Computed values

## cubic TaRhSn (space group F-43m), holes
r2SCAN + spin-orbit coupling results
remark: The undoped crystal's own electrons and holes change the coefficient by 10 μV/K or more up to 10¹⁸ per cm³ at 900 K, and the second set's often at heavier doping and lower temperature too. Those values hang on the gap, and on giving electrons and holes the same relaxation time. HSE06 gives these bands a gap of 1.45 eV
max. power factor/τ (T = 300 K): 41 ×10¹⁰ W/(m K² s)
max. power factor/τ (T = 600 K): 110 ×10¹⁰ W/(m K² s)
max. power factor/τ (T = 900 K): 140 ×10¹⁰ W/(m K² s)

## double perovskite Ca2InSbO6, electrons
r2SCAN + spin-orbit coupling results
max. power factor/τ (T = 300 K): 2.7 ×10¹⁰ W/(m K² s)
max. power factor/τ (T = 600 K): 7.4 ×10¹⁰ W/(m K² s)
max. power factor/τ (T = 900 K): 13 ×10¹⁰ W/(m K² s)

## rhombohedral LiYS2 (space group R-3m), holes
HSE06 + spin-orbit coupling results
max. power factor/τ (T = 300 K): 8.8 ×10¹⁰ W/(m K² s)
max. power factor/τ (T = 600 K): 26 ×10¹⁰ W/(m K² s)
max. power factor/τ (T = 900 K): 51 ×10¹⁰ W/(m K² s)

## Ba2BiTaO6 (space group R-3), holes
r2SCAN + spin-orbit coupling results
max. power factor/τ (T = 300 K): 10 ×10¹⁰ W/(m K² s)
max. power factor/τ (T = 600 K): 30 ×10¹⁰ W/(m K² s)
max. power factor/τ (T = 900 K): 53 ×10¹⁰ W/(m K² s)

## monoclinic La3AgO6 (space group P2/m), electrons
r2SCAN + spin-orbit coupling results
max. power factor/τ (T = 300 K): 9.1 ×10¹⁰ W/(m K² s)
max. power factor/τ (T = 600 K): 17 ×10¹⁰ W/(m K² s)
max. power factor/τ (T = 900 K): 23 ×10¹⁰ W/(m K² s)

## CaBeB2O5 (space group P21/c), electrons
r2SCAN + spin-orbit coupling results
max. power factor/τ (T = 300 K): 3.5 ×10¹⁰ W/(m K² s)
max. power factor/τ (T = 600 K): 11 ×10¹⁰ W/(m K² s)
max. power factor/τ (T = 900 K): 22 ×10¹⁰ W/(m K² s)

## SrCaZnAs2 (space group Cmc21), holes
r2SCAN + spin-orbit coupling results
remark: The undoped crystal's own electrons and holes change the coefficient by 10 μV/K or more up to 10¹⁸ per cm³ at 900 K, and the second set's often at heavier doping and lower temperature too. Those values hang on the gap, and on giving electrons and holes the same relaxation time. r2SCAN usually makes a gap too narrow. HSE06 gives these bands a gap of 1.24 eV
maximum power factor divided by relaxation time at 300 K with a Seebeck coefficient magnitude of at least 100 μV/K: 4.4 ×10¹⁰ W/(m K² s)
maximum power factor divided by relaxation time at 600 K with a Seebeck coefficient magnitude of at least 100 μV/K: 15 ×10¹⁰ W/(m K² s)

## orthorhombic SrMgSi (space group Pnma), electrons
HSE06 + spin-orbit coupling results
max. power factor/τ (T = 300 K): 11 ×10¹⁰ W/(m K² s)
max. power factor/τ (T = 600 K): 37 ×10¹⁰ W/(m K² s)
max. power factor/τ (T = 900 K): 65 ×10¹⁰ W/(m K² s)